DFT results

formula; symmetry; method; result
In2B3As5; Imm2, No. 44; PET-OMAD-S (machine-learned potential); "unit-cell volume 368.4 Å³; number of formula units Z 2"
BaO; P42/mnm; DFT (PBEsol); "unit-cell volume 211.0 Å³; number of atoms in the cell 8"